Sr₂Pd₄AgSn₃ intermetallic (P4̄m2)
functional: DFT (r2SCAN)
unit cell volume (10 atoms): 228.6 Å³

iron rhodium antimonide Fe₄Rh₅Sb (C2/m)
functional: DFT-PBE
volume of the conventional unit cell: 284.0 Å³
number of atoms in the cell: 20